DFT results

Crystal & Space group & Method & Electronic permittivity by r2SCAN \\
\hline
karrooite (MgTi2O5) & Cmcm & r2SCAN & 4.67 \\